Calculated properties

- BiGaO3 (Pcca), at 300 K: r²SCAN median MFP of heat-carrying phonons 14 nm, median phonon group velocity (heat-carrying modes) 2.0 km/s, median phonon lifetime (heat-carrying modes) 7.4 ps
- CsLaS₂ (R3̄m), calculated at 300 K: r2SCAN+rVV10 median MFP of heat-carrying phonons 19 nm, median phonon group velocity (heat-carrying modes) 2.0 km/s, median phonon lifetime (heat-carrying modes) 12 ps
- fluorite-type barium chloride, calculated at 300 K: r2SCAN+rVV10 median MFP of heat-carrying phonons 28 nm, median phonon group velocity (heat-carrying modes) 2.0 km/s, median phonon lifetime (heat-carrying modes) 13 ps
- Al2BiP (I-42d), at 300 K: r2SCAN+rVV10 median MFP of heat-carrying phonons 750 nm, median phonon group velocity (heat-carrying modes) 2.4 km/s, median phonon lifetime (heat-carrying modes) 300 ps